First-principles data

formula  space group  case  functional  remark  result
Cu2GeTe4Zn  I-4  +1% equibiaxial strain in (110), other strain components zero  PET-OMat-S (machine-learned potential)  -  wavenumber of the lowest-lying optical phonon at the Brillouin zone centre (negative if imaginary) 53.71 cm^-1
Ag2O7S2  P-1  hole carriers  HSE06 with spin–orbit coupling  The holes are so heavy that they may hop rather than move in bands, which the calculation assumes  peak τ-scaled power factor σS²/τ at 300 K 8.8 ×10¹⁰ W/(m K² s); peak τ-scaled power factor σS²/τ at 600 K 11 ×10¹⁰ W/(m K² s); peak τ-scaled power factor σS²/τ at 900 K 10 ×10¹⁰ W/(m K² s)